At the HSE06 with spin–orbit coupling level, hole carriers in zinc aluminum sulfide ZnAl2S4 [Fd-3m] shows a S (900 K, doping 1e+18 cm⁻³) of 786 μV K⁻¹, a S (900 K, doping 1e+19 cm⁻³) of 588 μV K⁻¹, a S (900 K, doping 1e+20 cm⁻³) of 389 μV K⁻¹ and a S (900 K, doping 1e+21 cm⁻³) of 192 μV K⁻¹.
At the HSE06 with spin–orbit coupling level, electrons in Sr5As4 [Cmce] shows a S (900 K, doping 1e+18 cm⁻³) of -466 μV K⁻¹, a S (900 K, doping 1e+19 cm⁻³) of -557 μV K⁻¹, a S (900 K, doping 1e+20 cm⁻³) of -364 μV K⁻¹ and a S (900 K, doping 1e+21 cm⁻³) of -164 μV K⁻¹.
At the HSE06 with spin–orbit coupling level, electrons in Cd2SnGeP4 [I-4] shows a S (900 K, doping 1e+18 cm⁻³) of -366 μV K⁻¹, a S (900 K, doping 1e+19 cm⁻³) of -190 μV K⁻¹ and a S (900 K, doping 1e+20 cm⁻³) of -126 μV K⁻¹.
At the r2SCAN with spin–orbit coupling level, electrons in Pd3S [Cmcm] (remark: The undoped crystal's own electrons and holes change the coefficient by 10 μV/K or more up to 10²¹ per cm³ at 300 K, up to 10²¹ at 600 K and up to 10²¹ at 900 K, and the second set's often at heavier doping and lower temperature too. Those values, of which some even have their sign reversed, hang on the overlap, and on giving electrons and holes the same relaxation time. r2SCAN can close a real gap. HSE06 gives these bands no gap) shows a S (900 K, doping 1e+18 cm⁻³) of -14 μV K⁻¹, a S (900 K, doping 1e+19 cm⁻³) of -14 μV K⁻¹, a S (900 K, doping 1e+20 cm⁻³) of -15 μV K⁻¹ and a S (900 K, doping 1e+21 cm⁻³) of -23 μV K⁻¹.
According to r2SCAN with spin–orbit coupling, hole carriers in niobium sulfide Nb2S9 [P-1] (remark: The undoped crystal's own electrons and holes change the coefficient by 10 μV/K or more up to 10¹⁸ per cm³ at 900 K, and the second set's often at heavier doping and lower temperature too. Those values hang on the gap, and on giving electrons and holes the same relaxation time. r2SCAN usually makes a gap too narrow. HSE06 gives these bands a gap of 2.04 eV) has a S (900 K, doping 1e+18 cm⁻³) of 601 μV K⁻¹, a S (900 K, doping 1e+19 cm⁻³) of 528 μV K⁻¹, a S (900 K, doping 1e+20 cm⁻³) of 331 μV K⁻¹ and a S (900 K, doping 1e+21 cm⁻³) of 134 μV K⁻¹.
At the r2SCAN with spin–orbit coupling level, electrons in Cd3BeSe4 [P-43m] shows a S (900 K, doping 1e+18 cm⁻³) of -393 μV K⁻¹, a S (900 K, doping 1e+19 cm⁻³) of -205 μV K⁻¹ and a S (900 K, doping 1e+20 cm⁻³) of -71 μV K⁻¹.
According to HSE06 with spin–orbit coupling, hole carriers in PdSi3P2 [P1] has a S (900 K, doping 1e+19 cm⁻³) of 189 μV K⁻¹, a S (900 K, doping 1e+20 cm⁻³) of 256 μV K⁻¹ and a S (900 K, doping 1e+21 cm⁻³) of 109 μV K⁻¹.
According to HSE06 with spin–orbit coupling, electrons as charge carriers in yttrium zinc platinum oxide Y2ZnPtO6 [P2_1/c] has a S (900 K, doping 1e+18 cm⁻³) of -763 μV K⁻¹, a S (900 K, doping 1e+19 cm⁻³) of -564 μV K⁻¹, a S (900 K, doping 1e+20 cm⁻³) of -367 μV K⁻¹ and a S (900 K, doping 1e+21 cm⁻³) of -178 μV K⁻¹.
At the HSE06 with spin–orbit coupling level, hole carriers in magnesium cadmium selenide MgCd4Se5 [R3m] shows a S (900 K, doping 1e+18 cm⁻³) of 647 μV K⁻¹, a S (900 K, doping 1e+19 cm⁻³) of 450 μV K⁻¹, a S (900 K, doping 1e+20 cm⁻³) of 263 μV K⁻¹ and a S (900 K, doping 1e+21 cm⁻³) of 121 μV K⁻¹.
According to HSE06 with spin–orbit coupling, electrons in Cu2BeGeTe4 [I-4] has a S (900 K, doping 1e+18 cm⁻³) of -126 μV K⁻¹, a S (900 K, doping 1e+19 cm⁻³) of -338 μV K⁻¹, a S (900 K, doping 1e+20 cm⁻³) of -199 μV K⁻¹ and a S (900 K, doping 1e+21 cm⁻³) of -84 μV K⁻¹.
According to HSE06 with spin–orbit coupling, hole carriers in scandium gallium nitride ScGa3N4 [Cm] has a S (900 K, doping 1e+18 cm⁻³) of 807 μV K⁻¹, a S (900 K, doping 1e+19 cm⁻³) of 609 μV K⁻¹, a S (900 K, doping 1e+20 cm⁻³) of 411 μV K⁻¹ and a S (900 K, doping 1e+21 cm⁻³) of 216 μV K⁻¹.
According to HSE06 with spin–orbit coupling, electrons as charge carriers in strontium copper zinc phosphide Sr2CuZn2P3 [P6_3/mmc] has a S (900 K, doping 1e+18 cm⁻³) of -273 μV K⁻¹, a S (900 K, doping 1e+19 cm⁻³) of -498 μV K⁻¹, a S (900 K, doping 1e+20 cm⁻³) of -316 μV K⁻¹ and a S (900 K, doping 1e+21 cm⁻³) of -144 μV K⁻¹.
According to HSE06 with spin–orbit coupling, electrons as charge carriers in B20 GaPt has a S (900 K, doping 1e+18 cm⁻³) of 38 μV K⁻¹, a S (900 K, doping 1e+19 cm⁻³) of 38 μV K⁻¹, a S (900 K, doping 1e+20 cm⁻³) of 37 μV K⁻¹ and a S (900 K, doping 1e+21 cm⁻³) of 22 μV K⁻¹.
At the r2SCAN with spin–orbit coupling level, hole carriers in scandium indium telluride ScInTe3 [Cmc2_1] (remark: The undoped crystal's own electrons and holes change the coefficient by 10 μV/K or more up to 10¹⁸ per cm³ at 600 K and up to 10¹⁹ at 900 K, and the second set's often at heavier doping and lower temperature too. Those values hang on the gap, and on giving electrons and holes the same relaxation time. r2SCAN usually makes a gap too narrow. HSE06 gives these bands a gap of 0.86 eV) shows a S (900 K, doping 1e+18 cm⁻³) of 43 μV K⁻¹, a S (900 K, doping 1e+19 cm⁻³) of 248 μV K⁻¹, a S (900 K, doping 1e+20 cm⁻³) of 188 μV K⁻¹ and a S (900 K, doping 1e+21 cm⁻³) of 57 μV K⁻¹.
At the r2SCAN with spin–orbit coupling level, electrons as charge carriers in barium strontium zirconium oxide BaSrZr2O6 [Cmmm] shows a S (900 K, doping 1e+18 cm⁻³) of -662 μV K⁻¹, a S (900 K, doping 1e+19 cm⁻³) of -464 μV K⁻¹, a S (900 K, doping 1e+20 cm⁻³) of -274 μV K⁻¹ and a S (900 K, doping 1e+21 cm⁻³) of -122 μV K⁻¹.
At the HSE06 with spin–orbit coupling level, hole carriers in gallium vanadium oxide GaVO4 [C2/m] shows a S (900 K, doping 1e+18 cm⁻³) of 838 μV K⁻¹, a S (900 K, doping 1e+19 cm⁻³) of 640 μV K⁻¹, a S (900 K, doping 1e+20 cm⁻³) of 442 μV K⁻¹ and a S (900 K, doping 1e+21 cm⁻³) of 245 μV K⁻¹.
At the HSE06 with spin–orbit coupling level, electrons as charge carriers in cesium gold selenide CsAu3Se2 [P-3m1] shows a S (900 K, doping 1e+18 cm⁻³) of -672 μV K⁻¹, a S (900 K, doping 1e+19 cm⁻³) of -474 μV K⁻¹, a S (900 K, doping 1e+20 cm⁻³) of -281 μV K⁻¹ and a S (900 K, doping 1e+21 cm⁻³) of -118 μV K⁻¹.
According to r2SCAN with spin–orbit coupling, electrons as charge carriers in osmium silicide OsSi2 [C2/m] (remark: The undoped crystal's own electrons and holes change the coefficient by 10 μV/K or more up to 10²⁰ per cm³ at 300 K, up to 10²⁰ at 600 K and up to 10²¹ at 900 K, and the second set's often at heavier doping and lower temperature too. Those values, of which some even have their sign reversed, hang on the overlap, and on giving electrons and holes the same relaxation time. HSE06 gives these bands a gap of 0.24 eV) has a S (900 K, doping 1e+18 cm⁻³) of 39 μV K⁻¹, a S (900 K, doping 1e+19 cm⁻³) of 37 μV K⁻¹, a S (900 K, doping 1e+20 cm⁻³) of 24 μV K⁻¹ and a S (900 K, doping 1e+21 cm⁻³) of -70 μV K⁻¹.
At the HSE06 with spin–orbit coupling level, hole carriers in zinc arsenide ZnAs2 [P2_1/c] shows a S (900 K, doping 1e+18 cm⁻³) of 565 μV K⁻¹, a S (900 K, doping 1e+19 cm⁻³) of 409 μV K⁻¹, a S (900 K, doping 1e+20 cm⁻³) of 218 μV K⁻¹ and a S (900 K, doping 1e+21 cm⁻³) of 73 μV K⁻¹.
At the HSE06 with spin–orbit coupling level, electrons as charge carriers in h-WO3 [P6/mmm] shows a S (900 K, doping 1e+18 cm⁻³) of -646 μV K⁻¹, a S (900 K, doping 1e+19 cm⁻³) of -448 μV K⁻¹, a S (900 K, doping 1e+20 cm⁻³) of -252 μV K⁻¹ and a S (900 K, doping 1e+21 cm⁻³) of -74 μV K⁻¹.
According to r2SCAN with spin–orbit coupling, electrons as charge carriers in intermetallic YZnSn [P6_3/mmc] (remark: The undoped crystal's own electrons and holes change the coefficient by 10 μV/K or more up to 10²¹ per cm³ at 300 K, up to 10²¹ at 600 K and up to 10²¹ at 900 K, and the second set's often at heavier doping and lower temperature too. Those values hang on the overlap, and on giving electrons and holes the same relaxation time. r2SCAN can close a real gap. HSE06 gives these bands no gap) has a S (900 K, doping 1e+18 cm⁻³) of -27 μV K⁻¹, a S (900 K, doping 1e+19 cm⁻³) of -28 μV K⁻¹, a S (900 K, doping 1e+20 cm⁻³) of -28 μV K⁻¹ and a S (900 K, doping 1e+21 cm⁻³) of -28 μV K⁻¹.
At the r2SCAN with spin–orbit coupling level, hole carriers in Sb2S3 [P2_1/m] (remark: The undoped crystal's own electrons and holes change the coefficient by 10 μV/K or more up to 10¹⁸ per cm³ at 900 K, and the second set's often at heavier doping and lower temperature too. Those values hang on the gap, and on giving electrons and holes the same relaxation time. r2SCAN usually makes a gap too narrow) shows a S (900 K, doping 1e+18 cm⁻³) of 599 μV K⁻¹, a S (900 K, doping 1e+19 cm⁻³) of 497 μV K⁻¹, a S (900 K, doping 1e+20 cm⁻³) of 305 μV K⁻¹ and a S (900 K, doping 1e+21 cm⁻³) of 142 μV K⁻¹.
According to r2SCAN with spin–orbit coupling, electrons as charge carriers in yttrium uranium oxide Y6UO12 [R-3] (remark: The electrons are so heavy that they may hop rather than move in bands, which the calculation assumes) has a S (900 K, doping 1e+18 cm⁻³) of -763 μV K⁻¹, a S (900 K, doping 1e+19 cm⁻³) of -566 μV K⁻¹, a S (900 K, doping 1e+20 cm⁻³) of -367 μV K⁻¹ and a S (900 K, doping 1e+21 cm⁻³) of -157 μV K⁻¹.
At the HSE06 with spin–orbit coupling level, electrons as charge carriers in GaBaSbO5 [C2/c] shows a S (900 K, doping 1e+18 cm⁻³) of -498 μV K⁻¹, a S (900 K, doping 1e+19 cm⁻³) of -303 μV K⁻¹ and a S (900 K, doping 1e+20 cm⁻³) of -128 μV K⁻¹.
At the r2SCAN with spin–orbit coupling level, electrons in Ba(PF6)F [P-1] shows a S (900 K, doping 1e+18 cm⁻³) of -577 μV K⁻¹, a S (900 K, doping 1e+19 cm⁻³) of -380 μV K⁻¹, a S (900 K, doping 1e+20 cm⁻³) of -192 μV K⁻¹ and a S (900 K, doping 1e+21 cm⁻³) of -57 μV K⁻¹.
At the HSE06 with spin–orbit coupling level, electrons as charge carriers in TeF4 [P2_12_12_1] shows a S (900 K, doping 1e+18 cm⁻³) of -760 μV K⁻¹, a S (900 K, doping 1e+19 cm⁻³) of -561 μV K⁻¹, a S (900 K, doping 1e+20 cm⁻³) of -364 μV K⁻¹ and a S (900 K, doping 1e+21 cm⁻³) of -170 μV K⁻¹.
At the r2SCAN with spin–orbit coupling level, electrons in YAg3P2S8 [C2/c] shows a S (900 K, doping 1e+18 cm⁻³) of -707 μV K⁻¹, a S (900 K, doping 1e+19 cm⁻³) of -509 μV K⁻¹, a S (900 K, doping 1e+20 cm⁻³) of -312 μV K⁻¹ and a S (900 K, doping 1e+21 cm⁻³) of -120 μV K⁻¹.
At the r2SCAN with spin–orbit coupling level, electrons as charge carriers in Ag2SiSe3 [Cc] shows a S (900 K, doping 1e+18 cm⁻³) of -451 μV K⁻¹, a S (900 K, doping 1e+19 cm⁻³) of -258 μV K⁻¹ and a S (900 K, doping 1e+20 cm⁻³) of -104 μV K⁻¹.
According to HSE06 with spin–orbit coupling, electrons in K2SnO2 [P212121] has a S (900 K, doping 1e+18 cm⁻³) of -747 μV K⁻¹, a S (900 K, doping 1e+19 cm⁻³) of -549 μV K⁻¹, a S (900 K, doping 1e+20 cm⁻³) of -351 μV K⁻¹ and a S (900 K, doping 1e+21 cm⁻³) of -158 μV K⁻¹.
At the HSE06 with spin–orbit coupling level, hole carriers in AgLaOTe [P4/nmm] shows a S (900 K, doping 1e+18 cm⁻³) of 598 μV K⁻¹, a S (900 K, doping 1e+19 cm⁻³) of 402 μV K⁻¹, a S (900 K, doping 1e+20 cm⁻³) of 221 μV K⁻¹ and a S (900 K, doping 1e+21 cm⁻³) of 95 μV K⁻¹.
According to r2SCAN with spin–orbit coupling, holes in Bi4SnS7 [P-3m1] (remark: The undoped crystal's own electrons and holes change the coefficient by 10 μV/K or more up to 10¹⁸ per cm³ at 300 K, up to 10²⁰ at 600 K and up to 10²⁰ at 900 K, and the second set's often at heavier doping and lower temperature too. Those values, of which some even have their sign reversed, hang on the gap, and on giving electrons and holes the same relaxation time. r2SCAN usually makes a gap too narrow. HSE06 gives these bands a gap of 0.50 eV) has a S (900 K, doping 1e+18 cm⁻³) of -111 μV K⁻¹, a S (900 K, doping 1e+19 cm⁻³) of -100 μV K⁻¹, a S (900 K, doping 1e+20 cm⁻³) of 76 μV K⁻¹ and a S (900 K, doping 1e+21 cm⁻³) of 149 μV K⁻¹.
At the r2SCAN with spin–orbit coupling level, hole carriers in barium calcium arsenide BaCaAs2 [P-6m2] (remark: The undoped crystal's own electrons and holes change the coefficient by 10 μV/K or more up to 10¹⁸ per cm³ at 300 K, up to 10¹⁹ at 600 K and up to 10²⁰ at 900 K, and the second set's often at heavier doping and lower temperature too. Those values, of which some even have their sign reversed, hang on the gap, and on giving electrons and holes the same relaxation time. r2SCAN usually makes a gap too narrow. HSE06 gives these bands a gap of 0.44 eV) shows a S (900 K, doping 1e+18 cm⁻³) of -125 μV K⁻¹, a S (900 K, doping 1e+19 cm⁻³) of -92 μV K⁻¹, a S (900 K, doping 1e+20 cm⁻³) of 158 μV K⁻¹ and a S (900 K, doping 1e+21 cm⁻³) of 126 μV K⁻¹.